At the r2SCAN+rVV10 level, Lu6MoSb2 in P-62m shows a states at Fermi level with spin-orbit coupling of 0.27 per eV per atom.
At the r2SCAN+rVV10 level, AsTe3 in Cmmm shows a states at Fermi level with spin-orbit coupling of 0.52 per eV per atom.
According to r²SCAN, CaIr4P3 in P4/mmm has a states at Fermi level with spin-orbit coupling of 0.22 per eV per atom and a cohesive energy with spin-orbit coupling of 5.45 eV/atom.
According to r²SCAN, V3WRh6 in P21/m has a states at Fermi level with spin-orbit coupling of 0.80 per eV per atom and a cohesive energy with spin-orbit coupling of 5.64 eV/atom.
According to r²SCAN, MgHf2Rh2 in P4/mbm has a states at Fermi level with spin-orbit coupling of 0.59 per eV per atom and a cohesive energy with spin-orbit coupling of 5.55 eV/atom.
According to r2SCAN+rVV10, RbTl2CuCl5 in I4/mcm has a states at Fermi level with spin-orbit coupling of 0.41 per eV per atom.
At the r²SCAN level, SrCa2AuN in P4/mmm shows a states at Fermi level with spin-orbit coupling of 0.37 per eV per atom.
According to r²SCAN, SrPd4SbAs2 in P4/mmm has a states at Fermi level with spin-orbit coupling of 0.42 per eV per atom.
According to r²SCAN, Li3Hg2PtO6 in C2/m has a states at Fermi level with spin-orbit coupling of 0.44 per eV per atom.
According to r²SCAN, NbWSi in Pnma has a states at Fermi level with spin-orbit coupling of 0.55 per eV per atom and a cohesive energy with spin-orbit coupling of 6.63 eV/atom.
At the r²SCAN level, Hf2Pd2Cu2InGa in P-4m2 shows a states at Fermi level with spin-orbit coupling of 0.35 per eV per atom.
At the r²SCAN level, U3Ni3Sn4 in I-43d shows a states at Fermi level with spin-orbit coupling of 1.05 per eV per atom.
According to r2SCAN+rVV10, Hg3GaI in P1 has a states at Fermi level with spin-orbit coupling of 0.20 per eV per atom.
According to r²SCAN, NpCo2 in R3m has a states at Fermi level with spin-orbit coupling of 1.47 per eV per atom.
According to r²SCAN, HfZr2Ga9 in P4/mmm has a states at Fermi level with spin-orbit coupling of 0.37 per eV per atom.
According to r²SCAN, La2RuIr3P4 in P-4m2 has a states at Fermi level with spin-orbit coupling of 0.37 per eV per atom and a cohesive energy with spin-orbit coupling of 5.80 eV/atom.
According to r²SCAN, La4RhPt in P21/m has a states at Fermi level with spin-orbit coupling of 0.98 per eV per atom and a cohesive energy with spin-orbit coupling of 5.02 eV/atom.
According to r²SCAN, TaMo5 in P4/mmm has a states at Fermi level with spin-orbit coupling of 0.50 per eV per atom.
At the r²SCAN level, Pd2Ag5Au2 in P-1 shows a states at Fermi level with spin-orbit coupling of 0.28 per eV per atom.
According to r²SCAN, CuPtSbO6 in P-31c has a states at Fermi level with spin-orbit coupling of 0.36 per eV per atom.
According to r²SCAN, famatinite (Cu3SbS4) has a states at Fermi level with spin-orbit coupling of 0.12 per eV per atom.
According to r²SCAN, Y2AuO2 in I4/mmm has a states at Fermi level with spin-orbit coupling of 0.17 per eV per atom.
At the r²SCAN level, BiTiGeO6 in P-31c shows a states at Fermi level with spin-orbit coupling of 0.28 per eV per atom.
According to r²SCAN, IrAl2 in Cmcm has a states at Fermi level with spin-orbit coupling of 0.18 per eV per atom and a cohesive energy with spin-orbit coupling of 5.39 eV/atom.
At the r²SCAN level, VRhIr2 in Amm2 shows a states at Fermi level with spin-orbit coupling of 0.42 per eV per atom and a cohesive energy with spin-orbit coupling of 6.19 eV/atom.
At the r2SCAN+rVV10 level, Y3Sb2Se in Immm shows a states at Fermi level with spin-orbit coupling of 0.28 per eV per atom.
At the r²SCAN level, TaIrPd2 in Amm2 shows a states at Fermi level with spin-orbit coupling of 0.33 per eV per atom.
According to r²SCAN, Ti3AuCN in P-3m1 has a states at Fermi level with spin-orbit coupling of 0.28 per eV per atom.
According to r²SCAN, TiW5 in Cmmm has a states at Fermi level with spin-orbit coupling of 0.49 per eV per atom and a cohesive energy with spin-orbit coupling of 7.17 eV/atom.
At the r2SCAN+U level, AcCoRuO6 in P312 shows a states at Fermi level with spin-orbit coupling of 0.41 per eV per atom.
According to r²SCAN, Pt2TiGa in P63/mmc has a states at Fermi level with spin-orbit coupling of 0.47 per eV per atom.
According to r²SCAN, NiIrSi in Pnma has a states at Fermi level with spin-orbit coupling of 0.64 per eV per atom and a cohesive energy with spin-orbit coupling of 5.73 eV/atom.